* La<sub>5</sub>Bi<sub>3</sub> (P6<sub>3</sub>/mcm, hexagonal): r2SCAN+rVV10 d ln M/d ln V 2.06, bulk modulus (K) 54.2 GPa
* V3Mo (Fm-3m): r²SCAN d ln M/d ln V 7.42, bulk modulus (K) 183 GPa
* Sc<sub>5</sub>Sb<sub>2</sub> (Cmcm, orthorhombic): r²SCAN d ln M/d ln V 2.36, bulk modulus (K) 71.9 GPa
* YMn2Ga2C (P4/mmm): r²SCAN d ln M/d ln V 0.99, bulk modulus (K) 114 GPa